Computed values

## tetragonal CrIr6Pd (P4/mmm)
GGA-PBEsol results
unit cell volume: 110.2 Å³
number of formula units Z: 1
volume per atom: 13.78 Å³

## tetragonal GeC3 (P-4m2)
GGA-PBEsol results
unit cell volume: 34.49 Å³
number of formula units Z: 1
volume per atom: 8.622 Å³

## EuY (R3m)
r²SCAN results
cell volume V (hexagonal axes, 18 atoms): 658.6 Å³
volume per atom: 36.59 Å³

## C15 ScIr2 (Fd-3m)
r²SCAN results
conventional cell volume (Z = 8): 400.7 Å³
volume per atom: 16.70 Å³

## MgHf2Hg3 (P4/mmm)
r²SCAN results
volume of the conventional unit cell: 122.5 Å³
number of formula units Z: 1
volume per atom: 20.41 Å³

## monoclinic HfTi2O6 (P2/c)
r²SCAN results
cell volume V (Z = 4): 382.0 Å³

## monoclinic Au2MgGeS3Se (Cm)
GGA-PBEsol results
unit cell volume (16 atoms): 351.5 Å³

## triclinic Rb2U3O8(TeO3)2 (P-1)
r²SCAN results
volume of the conventional unit cell (Z = 1): 380.3 Å³

## Mg2LiGe (F-43m)
GGA-PBE results
volume of the conventional unit cell: 305.4 Å³
number of formula units Z: 4

## orthorhombic BaCaCdPAs (Cmc21)
PET-MAD-S 1.6+D3(BJ) (machine-learned potential) results
volume of the unit cell (20 atoms): 537.4 Å³

## β-lead fluoride
LAK results
conventional cell volume (12 atoms): 213.2 Å³

## Ga2AlN3 (Cmc21)
r²SCAN results
volume of the unit cell (Z = 4): 265.7 Å³

## trigonal Au2SnIn (P3m1)
r²SCAN results
unit cell volume: 95.62 Å³
number of atoms in the cell: 4
volume per atom: 23.90 Å³

## trigonal barium zincate (P3121)
r2SCANh results
volume of the conventional unit cell: 200.5 Å³
number of atoms in the cell: 12
volume per atom: 16.71 Å³

## BiTiO3 (R-3c)
MACE-MPA-0 (machine-learned potential) results
cell volume V (hexagonal axes): 375.9 Å³
number of atoms in the cell: 30

## Co4PtNi3 (C2/m)
MACE-MPA-0 (machine-learned potential) results
cell volume (Z = 2): 187.5 Å³

## RbNbCl6 (C2/m)
PET-OMat-S (machine-learned potential) results
unit cell volume: 517.0 Å³
number of atoms in the cell: 16

## TiTa2MoSi8 (Pmm2)
GGA-PBE results
cell volume (12 atoms): 176.7 Å³
volume per atom: 14.73 Å³

## trigonal magnesium orthotitanate (P-3m1)
MACE-MPA-0 (machine-learned potential) results
cell volume: 164.1 Å³
number of atoms in the cell: 14
volume per atom: 11.72 Å³

## monoclinic K8Ag2WS8 (C2)
r²SCAN results
cell volume (38 atoms): 1230 Å³

## trigonal Ag3RhHfO5 (P-31m)
r²SCAN results
volume of the conventional unit cell: 842.4 Å³
number of atoms in the cell: 60
volume per atom: 14.04 Å³

## tetragonal TaWO4 (P-421m)
SevenNet-l3i5 (machine-learned potential) results
remark: doubtful: it relaxed to a cell whose proportions differ from the given one's by over 8%
unit cell volume: 151.5 Å³
number of atoms in the cell: 12
volume per atom: 12.63 Å³

## monoclinic TaNb2VO10 (Pm)
GGA-PBEsol results
unit cell volume (Z = 1): 187.2 Å³

## arsenopyrite-type FeSbS
PET-OMAD-S (machine-learned potential) results
unit-cell volume: 191.6 Å³
number of formula units Z: 4

## trigonal Ti2SnO6 (P-31m)
revTPSS results
cell volume (Z = 1): 99.10 Å³

## rhombohedral Hg2Be3S3Te2 (R3m)
MACE-MPA-0 (machine-learned potential) results
volume of the conventional unit cell (hexagonal axes): 660.6 Å³
number of formula units Z: 3

## 6H-SiC (P63mc)
Vashishta (force field) results
volume of the conventional unit cell: 123.8 Å³
number of atoms in the cell: 12

## trigonal CsScCdCl6 (P312)
GGA-PBEsol results
conventional cell volume (9 atoms): 293.2 Å³
volume per atom: 32.58 Å³

## Ga2SbAs3 (R3m)
r2SCAN+rVV10 results
unit cell volume (hexagonal axes): 1299 Å³
number of formula units Z: 9

## triclinic ordered ZnSn0.5Si0.5Sb0.5As1.5 (P1)
r²SCAN results
unit cell volume: 198.2 Å³
number of atoms in the cell: 8
volume per atom: 24.78 Å³

## tetragonal Mg2Sc3Ag (P4/mmm)
OFR2 results
unit cell volume: 129.2 Å³
number of atoms in the cell: 6

## cubic Pd3Zn (Pm-3m)
revTPSS results
unit-cell volume: 56.77 Å³
number of formula units Z: 1